DFT results

dicalcium germanate in Fddd, conduction electrons
functional: r2SCAN + SOC
highest power factor over relaxation time (300 K): 2.7 ×10¹⁰ W/(m K² s)
highest power factor over relaxation time (600 K): 7.6 ×10¹⁰ W/(m K² s)
highest power factor over relaxation time (900 K): 14 ×10¹⁰ W/(m K² s)

AgZnRhF6 in P-31c, electrons
functional: HSE06 + SOC
remark: The electrons are so heavy that they may hop rather than move in bands, which the calculation assumes
highest power factor over relaxation time (300 K): 15 ×10¹⁰ W/(m K² s)
highest power factor over relaxation time (600 K): 18 ×10¹⁰ W/(m K² s)
highest power factor over relaxation time (900 K): 17 ×10¹⁰ W/(m K² s)

Sc2SnTe4 in C2/m, holes
functional: r2SCAN + SOC
remark: The undoped crystal's own electrons and holes change the coefficient by 10 μV/K or more up to 10¹⁹ per cm³ at 300 K, up to 10²⁰ at 600 K and up to 10²⁰ at 900 K, and the second set's often at heavier doping and lower temperature too. Those values, of which some even have their sign reversed, hang on the gap, and on giving electrons and holes the same relaxation time. r2SCAN usually makes a gap too narrow. HSE06 gives these bands a gap of 0.27 eV
highest power factor over relaxation time (300 K): 3.4 ×10¹⁰ W/(m K² s)
highest power factor over relaxation time (600 K): 9.7 ×10¹⁰ W/(m K² s)
highest power factor over relaxation time (900 K): 18 ×10¹⁰ W/(m K² s)

BaAl4O7 in C2/c, conduction electrons
functional: r2SCAN + SOC
highest power factor over relaxation time (300 K): 2.7 ×10¹⁰ W/(m K² s)
highest power factor over relaxation time (600 K): 7.6 ×10¹⁰ W/(m K² s)
highest power factor over relaxation time (900 K): 14 ×10¹⁰ W/(m K² s)